Simulation summary

Q: What does WC give for tetragonal ZnMgGeSe4 (I-4, tetragonal)?
A: The hole mass (harmonic mean over directions) is 0.288 m_e.

Q: What does PET-OMAD-S (machine-learned potential) give for SiGeC2 (P-4m2)?
A: The shear modulus (Hill average) is 157.8 GPa, the Young's modulus (Hill average) is 373.0 GPa, the highest zone-centre vibration of the computed cell is 790.7 cm⁻¹, the energy of mixing from SiC and GeC in the F-43m structure is 14.36 meV/atom, the Poisson's ratio (Hill average) is 0.182 and the longitudinal speed of sound in a polycrystal is 9.322 km/s.

Task: estimate the r2SCAN result for orthorhombic ytterbium magnesium silicide YbMgSi (Pnma, orthorhombic) (remark: doubtful).
Answer: density of states within about 0.4 eV of the Fermi level 4.907 states/eV per atom

Task: estimate the HSE06 result for hexagonal lutetium titanium nitride LuTi3N4 (P63/mmc, hexagonal).
Answer: volume 10.1 Å³/atom